First-principles data

r2SCAN+rVV10 run on CaAgF3 in No. 148 finished: cell volume V (hexagonal axes) = 440.1 Å³, number of formula units Z = 6, volume per atom = 14.67 Å³